| compound | space group | functional | colour CIELAB (L*) | colour CIELAB (a*) | colour CIELAB (b*) | colour CIELAB (C*) |
|---|---|---|---|---|---|---|
| tetragonal intermetallic La2Pt2In | P4/mbm | DFT-r2SCAN | 73 | 2 | 2 | 3 |
| tetragonal strontium magnesium platinum arsenide Sr2MgPt4As3 | P-4m2 | DFT-r2SCAN | 75 | -5 | 10 | 11 |
| cubic intermetallic La6Pd13Zn4 | Im-3m | DFT-r2SCAN | 75 | 3 | 5 | 6 |
| rhombohedral intermetallic AgAu2Cd4 | R-3m | DFT-r2SCAN | 89 | 8 | 15 | 17 |